{"formula": "YSc3Al8", "sg": "R3m", "xc": "r2SCAN meta-GGA", "number of electrons in occupied 4d states per Y atom": 2.3, "centroid of the occupied Y 4d PDOS (EF = 0) [eV]": -1.92, "number of electrons in occupied 3d states per Sc atom": 1.9, "centroid of the occupied Sc 3d PDOS (EF = 0) [eV]": -1.39, "number of electrons in occupied 3p states per Al atom": 2.4, "centroid of the occupied Al 3p PDOS (EF = 0) [eV]": -3.32}
{"formula": "In3SnTe4", "sg": "I4/mmm", "xc": "r²SCAN+rVV10", "number of electrons in occupied 5s states per Te atom": 1.7, "centroid of the occupied Te 5s PDOS (EF = 0) [eV]": -11.63, "number of electrons in occupied 5p states per Te atom": 4.2, "centroid of the occupied Te 5p PDOS (EF = 0) [eV]": -3.25}